Calculated properties

Compound	Space group	System	Method	Remark	Result
Ag2BrCl	Cmmm	on the lattice of Na2BrCl	PBEsol	-	minimum optical phonon frequency ω$_{min}$ at the Γ point (imaginary modes negative) 23.46 cm^-1
Cu$_{3}$Ca$_{2}$Ge$_{2}$	C2/m, No. 12	-	r²SCAN	-	bulk modulus B 71 GPa
CdCuNaS$_{2}$	P3m1, No. 156	-	r2SCAN shifted to the HSE06 gap	-	calculated onset energy in excess of the band gap E$_{g}$ 0.01 eV; photon energy hν at the 10 per micron onset of direct absorption 3.87 eV; α$_{dir}$(589 nm) 2.6 per μm; limiting efficiency of a 0.5-micrometre-thick solar cell based on the direct absorption spectrum 30.4 %
F-43m CuI(100) on Pnnm RuP2(101)	-	-	r2SCAN+rVV10 with HSE06 band edges	-	valence band offset ΔE$_{v}$ (positive if lower in RuP$_{2}$) -0.254 eV; conduction band offset ΔE$_{c}$ (positive if lower in RuP$_{2}$) 1.26 eV
InCuGeSe$_{4}$	I$\bar{4}$, No. 82	valence-band holes	r2SCAN with spin–orbit coupling	The undoped crystal's own electrons and holes change the coefficient by 10 μV/K or more up to 10¹⁸ per cm³ at 900 K, and the second set's often at heavier doping and lower temperature too. Those values hang on the gap, and on giving electrons and holes the same relaxation time. r2SCAN usually makes a gap too narrow. HSE06 gives these bands a gap of 1.64 eV	thermoelectric power (TEP) at 300 K with doping of 1e+18 per cubic centimetre 495 μV/K; thermoelectric power (TEP) at 300 K with doping of 1e+19 per cubic centimetre 310 μV/K; thermoelectric power (TEP) at 300 K with doping of 1e+20 per cubic centimetre 174 μV/K; thermoelectric power (TEP) at 300 K with doping of 1e+21 per cubic centimetre 88 μV/K
AlRu$_{4}$Ti$_{3}$	Pmmm, No. 47	-	r²SCAN	-	CIELAB lightness L* 80; CIELAB a* 0.00; yellowness (b*) -2; colour coordinate C* (CIELAB) 2
Pt2ZrGa	P63/mmc	-	r²SCAN	-	ρλ along the worst axis 21.2 ×10⁻¹⁶ Ω m²
AlIn$_{2}$N$_{3}$	Cmc2$_{1}$, No. 36	O$_{\mathrm{N}}$ defect, on the 8b lattice site at 0.15, 0.18, 0.6	r2SCAN with HSE06 band edges	further charges may be stable	(0/+1) CTL above the VBM 2.04 eV; (0/+1) CTL below the CBM 0.02 eV
AlGaSc$_{2}$C	P4/mmm, No. 123	-	r²SCAN	-	optical dielectric constant (real part, 633 nm) 1.5; imaginary dielectric function ε$_{2}$(633 nm) 21
CoMoB$_{3}$	Cmcm, No. 63	-	r²SCAN	-	shortest B–B bond length 1.77 Å; minimum Co–B interatomic distance 1.99 Å; minimum Mo–B interatomic distance 2.33 Å
CrSc$_{6}$O$_{12}$	R$\bar{3}$, No. 148	-	r²SCAN	-	total magnetic moment per atom 0.00 μ_B/atom
AlZrHf$_{2}$N	Cmcm, No. 63	-	r²SCAN	-	mean interband ε″ (800–2500 nm) 20
SnBe$_{3}$Ru$_{8}$Cr$_{4}$	Pm$\bar{3}$m, No. 221	-	HSE06	doubtful: it includes the strain energy of another functional's geometry	alloy formation enthalpy from the Fm$\bar{3}$m parent compounds CrRu$_{2}$Sn and CrRu$_{2}$Be 45.71 meV atom⁻¹
La3ScSb2	Immm	-	r2SCAN+rVV10	-	local magnetic moment on Sc 0.68 μB; local magnetic moment on Sb -0.04 μB
YBiSc₂(BO₃)₄	P1, triclinic	-	derived from HSE06, and from the study of self-trapping (r2SCAN, with the carrier's self-interaction removed), with any spin-orbit correction	-	calculated energy gap, corrected for any spin-orbit coupling, minus the depth of the self-trapped electron state below the CBM 1.51 eV
BaZn2Al5	Immm	(010) surface, 11.0 Å film	vdW-DF2	doubtful: it includes the strain energy of another functional's geometry	surface energy γ 0.54 J m⁻²
AlFeLa$_{3}$S$_{7}$	P6$_{3}$, No. 173	-	r²SCAN	-	valence-band separation E$_{v1}$ − E$_{v2}$ within the VBM spin channel 0.86 eV
Al$_{5}$Ge	Cmmm, No. 65	-	r²SCAN	-	reflectance at a wavelength of 450 nm 91 %; reflectance at a wavelength of 550 nm 90 %; reflectance at a wavelength of 633 nm 89 %; reflectance at a wavelength of 650 nm 88 %
C10H8CuN2O6PV	P-1	-	r2SCAN+rVV10	-	elastic modulus c$_{45}$ 1.5 GPa; elastic modulus c$_{46}$ 0.7 GPa; elastic modulus c$_{56}$ -1.4 GPa
Sn$_{2}$NiY$_{6}$	P$\bar{6}$2m, No. 189	Ge$_{\mathrm{Sn}}$ defect, 1 of 6 replaced	PBEsol+DMFT	-	largest screened d-shell local moment in the paramagnetic phase 0.058 μB; largest equal-time local magnetic moment of any d shell 1.040 μB
CoZrGe$_{2}$	P4/nmm, No. 129	-	PBEsol	-	E$_{f}$ -0.63 eV per atom
AgAuSc	I4mm, No. 107	+2% strain applied along the [110] axis	PET-MAD-S 1.6 (machine-learned potential)	-	atomic volume 18.7 Å³/atom
PmTlGeCl$_{6}$	P$\bar{3}$1c, No. 163	-	r2SCAN+rVV10	-	m$_{e}$* 2.30 mₑ
Rb2CdCl4	I4/mmm	-	r2SCAN+rVV10	-	E$_{f}$ -1.95 eV per atom
Ta$_{2}$Rb$_{3}$AsS$_{11}$	Cc, No. 9	-	r2SCAN+rVV10	-	conduction-band effective mass at 9° from [10$\bar{1}$] 0.98 mₑ; conduction-band effective mass at 14° from [101] 3.7 mₑ; electron effective mass along b 8.3 mₑ
glassy La$_{0.2}$Al$_{0.2}$O$_{0.6}$	-	As$_{\mathrm{Al}}$ defect	HSE06	this method missed its lab check; a learned potential made the glass	std. dev. over sites, vertical level vs. VBM, +1 → +2 0.20 eV; std. dev. over sites, vertical level vs. VBM, +1 → 0 0.21 eV; std. dev. over sites, vertical level vs. VBM, -1 → 0 0.66 eV
perovskite MnVO3	Pnma	-	Boltzmann equation in r2SCAN	without scattering by electrons or spins	max/min LTC anisotropy at 300 K (DFT-r2SCAN + BTE) 1.24; r2SCAN BTE phonon thermal conductivity κ$_{ph}$ in the direction of poorest heat conduction at 300 K 3.78 W/mK; average lattice thermal conductivity at 300 K from the Boltzmann transport equation with r2SCAN 4.27 W/mK; average lattice thermal conductivity at 300 K for a grain size of 20 nm (r2SCAN) 2.8 W/mK
(11$\bar{2}$0)-oriented Ga$_{3}$InN$_{2}$As$_{2}$ surface	P3m1, No. 156	7.2 Å thick film	HSE03	doubtful: it includes the strain energy of another functional's geometry	surface energy γ -0.19 J m⁻²
Sn$_{3}$NiCe	Cmmm, No. 65	-	r²SCAN	-	ρλ along the worst axis 94.6 ×10⁻¹⁶ Ω m²
PtHfSSe$_{3}$	Cm, No. 8	-	HSE06+BSE	-	first bright exciton energy E$_{X}$ 1.599 eV
Zn$_{3}$Pt$_{4}$Ca$_{2}$	Cmce, No. 64	-	r²SCAN	-	absorption cross section per unit volume of a small sphere in water from 400 to 700 nm 19 μm²/μm³; absorption cross section per unit volume of a small sphere in water from 700 to 1350 nm 5.2 μm²/μm³
pseudobrookite-type TiSc$_{2}$O$_{5}$	-	neutral V$_{\mathrm{Sc}}$ defect	r²SCAN	-	M$_{tot}$(with vacancy) − M$_{tot}$(pristine) 1 μB